With r2SCAN, we obtain for VSr11Ba24O36 (space group P1, no. 1) a unit cell volume (72 atoms) of 1422 Å³.

Calculations on MnBaF4 (space group Cmc21, no. 36) with r2SCAN yield a unit cell volume (Z = 4) of 380.2 Å³ and a volume per atom of 15.84 Å³.